CaSb4O9 in P2/c by HSE06 hybrid DFT -> unit cell volume (28 atoms) 385.8 Å³
Ga2Al3As5 (gallium aluminum arsenide) in Cm by HSE06 hybrid DFT -> unit cell volume 458.9 Å³, number of atoms in the cell 20
Sc2Pt4AlSi (scandium platinum aluminum silicide) in Amm2 by GGA-PBEsol -> unit cell volume (Z = 2) 253.7 Å³
ZnB2GeO6 in R-3 by MACE-MPA-0 (machine-learned potential) -> unit cell volume (hexagonal axes, Z = 3) 273.1 Å³, volume per atom 9.105 Å³
Hf3TiCN2 in I4mm by MACE-MPA-0 (machine-learned potential) -> unit cell volume (Z = 2) 180.5 Å³
BaW6Br3Cl11 in R3 by r2SCAN meta-GGA -> unit cell volume (hexagonal axes, Z = 3) 1940 Å³
ScHf2N3 (scandium hafnium nitride) in P-3m1 by GGA-PBEsol -> unit cell volume 67.82 Å³, number of formula units Z 1
Sc-Cu-Cd-Al compound ScCuCdAl in F-43m by GGA-PBEsol -> unit cell volume (Z = 4) 269.6 Å³
Ca-Mg-In compound CaMgIn2 in Fm-3m by optPBE-vdW -> unit cell volume 414.8 Å³, number of atoms in the cell 16
Cu-Zn-Al compound Cu6Zn2Al in Cmmm by r2SCAN meta-GGA -> unit cell volume 436.7 Å³, number of atoms in the cell 36
InAlPAs in Cm by GGA-PBEsol -> unit cell volume 192.8 Å³, number of formula units Z 2
Ba-Ca-Ga compound BaCaGa in I4mm by rMS-RPBEl -> unit cell volume 223.8 Å³, number of formula units Z 2
Ca3BeN2O in P4/mmm by r2SCAN meta-GGA -> unit cell volume 100.2 Å³, number of atoms in the cell 7
Pb2ZrTiO6 (PZT 50/50) in P4mm by MACE-MPA-0 (machine-learned potential) -> unit cell volume 146.8 Å³, number of atoms in the cell 10, volume per atom 14.68 Å³
Ir-Pt compound Ir3Pt in Pm-3m by PET-OMat-S (machine-learned potential) -> unit cell volume (Z = 1) 59.05 Å³
Rh-In compound RhIn in C2/m by GGA-PBEsol -> unit cell volume (Z = 4) 133.1 Å³